Calculated properties

Crystal & Symmetry & Theory & Remark & Result \\
\hline
K$_2$Si$_4$O$_9$ wadeite & - & r2SCAN0 & - & cell volume (Z = 2) 355.8 Å³ \\
Hg4ZnSe2Te3 & Imm2 & rev-vdW-DF2 & - & cell volume 655.5 Å³; number of atoms in the cell 20; volume per atom 32.78 Å³ \\
BaSmPt4 & F-43m & r²SCAN & - & cell volume (Z = 4) 481.9 Å³; volume per atom 20.08 Å³ \\
FeCo$_3$Si$_4$ & R3, no. 146 & r²SCAN & - & cell volume (hexagonal axes, 24 atoms) 256.3 Å³; volume per atom 10.68 Å³ \\
Sr$_3$Ag$_7$Al$_2$ & R$\bar{3}$m, no. 166 & r²SCAN & - & cell volume (hexagonal axes) 802.1 Å³; number of formula units Z 3 \\
HfTi$_3$O$_8$ & P$\bar{4}$2m, no. 111 & SevenNet-0 (machine-learned potential) & - & cell volume (12 atoms) 123.5 Å³; volume per atom 10.29 Å³ \\
Y$_3$AgAl$_3$ & C2/m, no. 12 & r²SCAN & - & cell volume 664.7 Å³; number of atoms in the cell 28 \\
YCuTl$_5$ & P4/mmm, no. 123 & HSEsol & - & cell volume (7 atoms) 170.3 Å³ \\
Au$_8$Zn$_2$Sb & C2/m, no. 12 & r²SCAN & - & cell volume (22 atoms) 393.8 Å³ \\
Y2ZnSn & P21/m & r²SCAN & - & cell volume 206.2 Å³; number of formula units Z 2 \\
MnFe2In3O9 & Cmcm & r2SCAN+U & - & cell volume 706.2 Å³; number of atoms in the cell 60; volume per atom 11.77 Å³ \\
YMnSi & Pnma, no. 62 & r²SCAN & - & cell volume (12 atoms) 230.6 Å³; volume per atom 19.22 Å³ \\
Na2Mn2AsP & P4mm & GGA-PBE & not the ground state & cell volume 104.9 Å³; number of formula units Z 1 \\
MnZn & I4122 & r²SCAN & - & cell volume 225.9 Å³; number of formula units Z 8; volume per atom 14.12 Å³ \\
YRe$_4$Si$_2$ & P4$_2$/mnm, no. 136 & PET-MAD-S 1.6 (machine-learned potential) & - & cell volume 221.9 Å³; number of atoms in the cell 14 \\
PdCuGa$_2$ & P4/mmm, no. 123 & PET-OMAD-S (machine-learned potential) & - & cell volume 55.09 Å³; number of formula units Z 1 \\
GeSnS$_2$ & P4mm, no. 99 & DFT-LDA & - & cell volume 85.75 Å³; number of atoms in the cell 4 \\
Ti3SeS2 & P-6m2 & GGA-PBEsol & - & cell volume 90.20 Å³; number of atoms in the cell 6 \\
Co$_3$O$_2$(BO$_3$) & P2/m, no. 10 & r²SCAN & - & cell volume (Z = 2) 163.1 Å³; volume per atom 9.060 Å³ \\
AgInSiSe$_4$ & I$\bar{4}$, no. 82 & mBEEF & - & cell volume 378.8 Å³; number of formula units Z 2 \\
Cs$_8$OI$_3$Br$_3$ & R$\bar{3}$m, no. 166 & r2SCAN+rVV10 & - & cell volume (hexagonal axes) 2360 Å³; number of atoms in the cell 45 \\
K$_2$Mg$_2$Si$_2$O$_7$ & P$\bar{3}$1m, no. 162 & r²SCAN & - & cell volume 147.0 Å³; number of formula units Z 1 \\
Ti$_{12}$In$_2$TlSn & P$\bar{6}$m2, no. 187 & GGA-PBEsol & - & cell volume 279.5 Å³; number of formula units Z 1 \\
Mg$_3$Sc$_4$Hf & P4/mmm, no. 123 & GGA-PBEsol & - & cell volume (Z = 1) 181.5 Å³ \\
InAl$_2$P$_3$ & Pmn2$_1$, no. 31 & GGA-PBEsol & - & cell volume 263.6 Å³; number of formula units Z 2 \\
Cs2SrZnI2Br4 & I4/mmm & GGA-PBEsol & - & cell volume (Z = 2) 738.8 Å³ \\
PbBeS$_2$ & P$\bar{6}$m2, no. 187 & r2SCAN+rVV10 & - & cell volume 198.0 Å³; number of formula units Z 2 \\
Cs$_3$TlF$_4$ & R3m, no. 160 & r2SCAN-L & - & cell volume (hexagonal axes) 626.3 Å³; number of atoms in the cell 24 \\
Al & Fm-3m & PBE+D3(BJ) & - & cell volume 63.34 Å³; number of atoms in the cell 4 \\
Ta3Se2 & I4/mmm & vdW-DF-cx & - & cell volume 190.1 Å³; number of formula units Z 2; volume per atom 19.01 Å³ \\
zinc-blende GaP & F-43m & r²SCAN & - & cell volume (Z = 4) 161.8 Å³ \\
LiGd2AuO6 & P21/c & GGA-PBE & - & cell volume (20 atoms) 242.4 Å³; volume per atom 12.12 Å³ \\